Simulation summary

crystal, space group, method, unit cell volume [Å³], number of atoms in the cell
triclinic W2TiMoSi8, P-1, MACE-MPA-0 (machine-learned potential), 162.0, 12